{"formula": "RhRuSb2", "sg": "Pmc2_1", "case": "element: Sb", "xc": "r2SCAN, harmonic", "upper-to-lower edge frequency ratio of the lowest phonon band gap (r2SCAN, 1 if no gap)": 1, "zero-point energy (r2SCAN) [meV per atom]": 29.0, "r2SCAN vibrational entropy at 298 K [J/(mol K)]": 136.8, "Sb phonon band center from r2SCAN [1/cm]": 153, "average force constant of the Sb atoms from the r2SCAN meta-GGA [N/m]": 185, "1D u_rms(Sb) at 0 K (r2SCAN) [Å]": 0.0323}